Computed values

r2SCAN predicts that the a-SiO2/AlW interface (remark: a learned potential made the glass) has an effective work function of 3.979 eV, a work function of the parted electrode of 4.269 eV and a unrelaxed work of separation of 0.782 J/m².
r²SCAN+rVV10 predicts that a film of rhombohedral LiPb(10-11) on M'-GdTaO4(11-1) (remark: this method failed a lab check: work of separation) has a work of separation of 0.961 J/m².
r2SCAN gives SrPd2Ag3 in P6/mmm a nearest neighbours (Ag–Ag) of 2.78 Å, a nearest neighbours (Pd–Ag) of 2.78 Å and a nearest neighbours (Sr–Pd) of 3.21 Å.
r2SCAN predicts that monoclinic Co3RhAs4 (cobalt rhodium arsenide) in No. 6 has an energy of formation of -0.27 eV/atom.